When BiAg<sub>2</sub>SrSb (P4/nmm, tetragonal) is calculated with r2SCAN+rVV10, the electrons per atom (filled shells, Sb 5s) is 1.7, the band centre from the Fermi level (filled shells, Sb 5s) is -9.68 eV, the electrons per atom (filled shells, Sb 5p) is 4.4 and the band centre from the Fermi level (filled shells, Sb 5p) is -2.70 eV.

We ran r2SCAN meta-GGA on a C<sub>O</sub>-Ca<sub>Hf</sub> pair in monoclinic HfO<sub>2</sub> and found that its transition level above valence band (0/-1) is 2.67 eV, its transition level above valence band (-1/-3) is 2.91 eV and its transition level above valence band (-3/-4) is 3.33 eV.

We ran optB86b-vdW on CuCo<sub>2</sub>Ta (Fm-3m, cubic) and found that its density of states within about 0.2 eV of the Fermi level is 0.356 states/eV per atom and its mean Fermi velocity is 3.661 10⁵ m/s.

When AlPt<sub>5</sub>Y (P4/mmm, tetragonal) is calculated with r2SCAN meta-GGA, the plasma frequency is 4.70 eV, the rms Fermi velocity is 5.12 ×10⁵ m/s, the resistivity times mean free path is 13.1 ×10⁻¹⁶ Ω m², the lowest plasma frequency is 3.72 eV, the highest plasma frequency is 5.13 eV and the resistivity times mean free path along best axis is 12.0 ×10⁻¹⁶ Ω m².

When SnZnAs<sub>2</sub> (R3m, rhombohedral) is calculated with r2SCAN + SOC (remark: The undoped crystal's own electrons and holes change the coefficient by 10 μV/K or more up to 10¹⁹ per cm³ at 300 K, up to 10²⁰ at 600 K and up to 10²⁰ at 900 K, and the second set's often at heavier doping and lower temperature too. Those values, of which some even have their sign reversed, hang on the gap, and on giving electrons and holes the same relaxation time. r2SCAN usually makes a gap too narrow. HSE06 gives these bands a gap of 0.04 eV), the undoped Seebeck coefficient (300 K) is -82 μV/K, the undoped Seebeck coefficient (600 K) is -94 μV/K and the undoped Seebeck coefficient (900 K) is -92 μV/K.

When Al<sub>2</sub>MnV (F-43m, cubic) is calculated with MACE-MPA-0 (machine-learned potential) (remark: without LO-TO splitting), the highest zone-center phonon is 395 cm-1.

We ran DFT-LDA on MoKCs<sub>2</sub>Br<sub>4</sub>Cl<sub>2</sub> (I4/mmm, tetragonal) (remark: doubtful) and found that its hole mass (harmonic mean over directions) is 2.696 m_e.

When TaCoTe<sub>2</sub> (P3m1, trigonal) is calculated with r2SCAN+rVV10, the energy above hull is 0.0 meV/atom, the cohesive energy is 4.97 eV/atom, the density is 8.69 g/cm³ and the formation energy with spin-orbit coupling is -0.379 eV/atom.

When Y11Al20RuO48 (F222) is calculated with r2SCAN meta-GGA, the formation energy is -3.46 eV/atom.

We ran r2SCAN + SOC on SrCsAsBr<sub>6</sub> (P312, trigonal) and found that its r2SCAN gap with the coupling is 3.31 eV.

When Ba3MgGeN4 (Pnna) (at 600 K) is calculated with r2SCAN meta-GGA, the lattice thermal conductivity within one 100 nm grain (a) is 1.0 W/(m K), the lattice thermal conductivity within one 100 nm grain (b) is 1.6 W/(m K) and the lattice thermal conductivity within one 100 nm grain (c) is 0.90 W/(m K).

We ran r2SCAN+rVV10 on monolayer PtS<sub>2</sub> in contact with HfTe<sub>2</sub> and found that its unrelaxed work of separation is 0.244 J/m², its spacing is 3.49 Å, its work function of the contact is 4.87 eV and its change of vacuum level on adding the sheet is 0.0983 eV.

When TaUYb<sub>2</sub>O<sub>6</sub> (C2/m, monoclinic) is calculated with r2SCAN+U, the density is 10.36 g/cm³.

We ran r2SCAN meta-GGA on AlAu<sub>6</sub>CuSr<sub>2</sub> (C2/m, monoclinic) and found that its quadrupole coupling size (Cu) is 22.5 MHz, its highest NQR line (Cu) is 12.1 MHz, its field gradient Vzz (Al) is -2.39 ×10²¹ V/m², its field gradient's asymmetry (Al) is 0.10, its quadrupole coupling size (Al) is 8.49 MHz and its highest NQR line (Al) is 2.54 MHz.

When Sr<sub>5</sub>P<sub>9</sub> (Fdd2, orthorhombic) is calculated with r2SCAN meta-GGA, the states at the Fermi level is 0.24 per eV per atom.

When AlBiO3 (P-3m1) is calculated with r2SCAN meta-GGA, the theoretical smallest direct gap is 2.058 eV.